DFT results

Task: estimate the r²SCAN result for Ca13Y6F43 (calcium yttrium fluoride) [R3, No. 146].
Answer: cell volume V (hexagonal axes) 2368 Å³, number of formula units Z 3 and volume per atom 12.73 Å³